First-principles data

crystal  symmetry  system  functional  maximum spin magnetic moment on a single atom [μ_B]
double perovskite Sr2CoNbO6  #225  neutral Sr vacancy, 40-atom simulation cell  mBEEF  3.128